## MgGa2Te4 (I-4), at 300 K
r2SCAN+rVV10 results
phononic part of the thermal conductivity for heat flow along the crystallographic a axis: 3.7 W/(m·K)
κ_L along b: 3.7 W/(m·K)
κ_L,c: 5.0 W/(m·K)

## Ag₇Al₃Y₂ (P2/m)
r2SCAN results
electric field gradient V_zz at Y: 5.43 ×10²¹ V/m²
asymmetry parameter of the electric field gradient at Y: 0.20

## B₆Co₂Mg (Immm)
r2SCAN results
width of the hyperbolic region: 0.00 eV
absorptive part ε_2 of the interband dielectric function averaged from 800 to 2500 nm: 24

## BCrF₆In (P1)
r2SCAN+U and HSE06 results
highest infrared-active longitudinal optical mode frequency: 1189 cm^-1

## Ca₂Li₄MgN₆Si₂ (C2/m), n-type conduction
HSE06 + SOC results
Seebeck coefficient S at T = 300 K and doping concentration 1e+18 cm⁻³: -506 uV/K
Seebeck coefficient S at T = 300 K and doping concentration 1e+19 cm⁻³: -310 uV/K
Seebeck coefficient S at T = 300 K and doping concentration 1e+20 cm⁻³: -132 uV/K
Seebeck coefficient S at T = 300 K and doping concentration 1e+21 cm⁻³: -57 uV/K

## A15 IrTi₃
r2SCAN results
unscreened Drude plasma energy: 3.28 eV
first (lowest) plasmon energy: 10.46 eV
−ε′/ε″ (633 nm): 0.20
solar absorptance of an opaque sample: 38 %
light transmittance τ_v of a 10 nm layer: 18 %
absorptive part ε_2 of the interband dielectric function averaged from 800 to 2500 nm: 51

## HfIrGe (P-6m2)
HSE06 results
cell volume per atom: 16 Å3/atom

## C₂Re₃W (P6₃/mmc)
r2SCAN results
ΔE_f: -0.1 eV/atom

## InPS₄ (I4̄), hole-type charge carriers
HSE06 + SOC results
Seebeck coefficient S at T = 900 K and doping concentration 1e+18 cm⁻³: 743 uV/K
Seebeck coefficient S at T = 900 K and doping concentration 1e+19 cm⁻³: 545 uV/K
Seebeck coefficient S at T = 900 K and doping concentration 1e+20 cm⁻³: 350 uV/K
Seebeck coefficient S at T = 900 K and doping concentration 1e+21 cm⁻³: 178 uV/K

## AgCa₅Cl₁₂ (C2/m)
r2SCAN+rVV10 results
E above hull: 47 meV atom⁻¹
cohesion energy: 4.06 eV/atom
theoretical density: 2.52 g/cm^3

## CuAlS₂(110) grown on BeSe(110)
r2SCAN+rVV10 results
separation work: 1.44 J m-2
shortest interatomic distance across the interface: 2.06 angstrom
interface dipole barrier: 0.07 eV

## SZn (P3m1)
HSE06 results
calculated band gap E_g: 3.3 eV
measured: SZn (zinc blende, F-43m): band gap 3.68 eV (direct, bulk)

## Ba3NbP3O (Pnma)
r2SCAN+rVV10 results
cell volume per atom: 30 Å3/atom

## I₄SnV (C2/m)
r2SCAN+U+rVV10 results
electron effective mass: 1.50 m_e

## La₃Na₄ScTe₈ (R3̄m)
r2SCAN+rVV10 results
average net Bader charge per Na atom: 0.86 e
average net Bader charge per La atom: 1.74 e
average net Bader charge per Sc atom: 1.74 e
average net Bader charge per Te atom: -1.30 e

## AsCo₆Mn₅ (Immm)
r2SCAN results
calculated E_CBM − E_VBM in the gapped spin channel: 1.05 eV

## AgGaGeSe₄ (I4̄), absolute temperature 300 K
r2SCAN+rVV10 results
frequency ω at which the normalized cumulative κ_L reaches 50%: 26 cm^-1
frequency ω at which the normalized cumulative κ_L reaches 90%: 66 cm^-1

## In₃.₅Ga₃.₅Te₁₀ (R32), random solid solution
HSE06 results
calculated energy gap including spin-orbit interaction: 1.64 eV
calculated E_g^dir: 1.73 eV
calculated bandgap bowing coefficient b: -0.02 eV

## CCl₁₈NaW₆ (P1)
r2SCAN+U+rVV10 results
m_h* at 9° from [11̄1]: 11 m_e
m_h* (26° from b*): 21 m_e

## CLi₂MnO₇P (P2₁/m)
r2SCAN+U results
2p-projected electron count per O site in the occupied bands: 5.0
barycentre of the filled part of the O 2p band referenced to the valence band edge E_v: -3.84 eV

## Cd₂MgTe₄Zn (I4̄)
r2SCAN results
ordinary index of refraction n_o (E ⊥ c): 2.610
index of refraction for c-polarized light: 2.595

## amorphous hafnium yttrium lanthanum oxide (Hf₀.₇₆Y₀.₁₈La₀.₀₆O₁.₈₈)
r2SCAN+rVV10 results
remark: a learned potential made the glass
phonon heat capacity C_v(100 K) in the harmonic approximation: 0.125 J/(g K)
phonon heat capacity C_v(150 K) in the harmonic approximation: 0.185 J/(g K)
phonon heat capacity C_v(200 K) in the harmonic approximation: 0.232 J/(g K)
phonon heat capacity C_v(250 K) in the harmonic approximation: 0.266 J/(g K)
phonon heat capacity C_v(300 K) in the harmonic approximation: 0.291 J/(g K)
phonon heat capacity C_v(400 K) in the harmonic approximation: 0.322 J/(g K)

## Na₂O₄Te (Pbcn), absolute temperature 300 K
r2SCAN results
cubic anharmonic force as a percentage of the harmonic force at classical thermal displacements: 16
percentage share of four-phonon interactions in the scattering of heat-conducting phonons: 20
percentage contribution of tunneling to thermal conductivity: 26

## BiPS₄ (Ibca)
r2SCAN+rVV10 results
minimum interband spacing to the next-higher band over near-edge electron states: 0.03 eV
m*_e along the lightest axis: 0.30 m_e
electron effective mass in the heaviest direction: 1.18 m_e
splitting between the spin-up and spin-down conduction band minima: 0.00 eV
energy separation to the next conduction band at the CBM: 0.14 eV
minimum VB1–VB2 splitting over states near the VBM: 0.00 eV

## Mg₃Se₅Ti (C2/m)
r2SCAN+rVV10 results
theoretical density: 4.40 g/cm^3
ΔE vs. competing phases: 51 meV atom⁻¹
cohesion energy: 4.02 eV/atom

## InNp₂S₆Tl₃ (C2/m)
r2SCAN+rVV10 results
net magnetization: 0.7 Bohr magnetons per atom

## LaTeCl (P4/nmm)
phonons at Γ and the response to a field (r2SCAN+rVV10) results
static dielectric constant used in AMSET: 16.5
ħω_po: 23 meV

## Tl2CdMnBr6 (R-3)
r2SCAN+U+rVV10 results
E above hull: 51 meV atom⁻¹
theoretical density: 5.85 g/cm^3
formation energy per atom including spin-orbit coupling: -1.006 eV/atom

## Sr6SnO8 (Fm-3m)
r2SCAN results
E above hull: 31 meV atom⁻¹
cohesion energy: 5.24 eV/atom
theoretical density: 4.93 g/cm^3
formation energy per atom including spin-orbit coupling: -2.788 eV/atom

## MgMn₂Pd₅ (C2/m), Ag_{Pd} (next to 2 Mg, 4 Mn and 6 Pd), 1-in-20 replacement
r2SCAN results
density of states N(E) averaged over approximately E_F ± 0.4 eV: 0.325 states/eV per atom
total magnetization of the cell: 0.072 μB
max. atomic spin moment m_s: 4.209 μB

## Ba₂LaNbO₆ (Pn3̄)
r2SCAN shifted to the HSE06 gap results
static refractive index n(0): 2.05
ion-clamped dielectric constant: 4.22
refractive index at a wavelength of 589 nm: 2.10
Abbe number (ν_d): 30
optical absorption edge at 1 μm⁻¹ (direct transitions only): 4.78 eV
calculated energy difference ΔE (absorption onset minus band gap): 0.22 eV

## Na₂SSe₂Zr (C2/m)
r2SCAN shifted to the HSE06 gap results
principal refractive index at 589 nm (axis nearly normal to the ab plane): 2.67
b-axis refractive index at 589 nm: 2.89
principal refractive index at 589 nm (7° from a): 3.00